First-principles data

GFN1-xTB (tight binding) run on GaAl6As5P2 (R3m) finished: volume of the unit cell (hexagonal axes) = 914.8 Å³, number of atoms in the cell = 42
WC run on AlSb (I4̄m2, tetragonal) finished: volume of the conventional unit cell (4 atoms) = 91.17 Å³
r2SCAN run on Na8As2S (C2/m) finished: unit-cell volume (Z = 2) = 522.1 Å³
PET-OMat-S (machine-learned potential) run on BaCo₂O₆ (P3̄1m, trigonal) finished: unit cell volume = 121.9 Å³, number of atoms in the cell = 9
PBEsol run on Hf3In4 (P4/mbm) finished: volume of the conventional unit cell (14 atoms) = 317.0 Å³
SevenNet-0 (machine-learned potential) run on PtRuNiSi₃ (Pm, monoclinic) (remark: doubtful: it relaxed to a cell whose proportions differ from the given one's by over 8%) finished: unit cell volume (12 atoms) = 160.0 Å³, volume per atom = 13.33 Å³
MACE-MPA-0 (machine-learned potential) run on Co₅Ni₄Cu₃ (Cm, monoclinic) finished: cell volume V = 268.6 Å³, number of formula units Z = 2
r2SCAN run on Y₂ZrO₅ (Cmc2₁, orthorhombic) finished: volume of the conventional unit cell (Z = 4) = 500.8 Å³, volume per atom = 15.65 Å³
r2SCAN run on Ca₃Mg₄Ag₂La₃ (Imm2, orthorhombic) finished: conventional cell volume = 707.5 Å³, number of atoms in the cell = 24
HSE06 run on Ba2ScTaO6 (C2/m) finished: volume of the conventional unit cell (Z = 2) = 278.4 Å³
r2SCAN run on KNa₂Pb₃Mg₃In₃Se₁₂ (P2/m, monoclinic) finished: unit-cell volume (Z = 1) = 599.8 Å³
PBEsol run on CuAu-type NaBi finished: unit-cell volume = 55.59 Å³, number of atoms in the cell = 2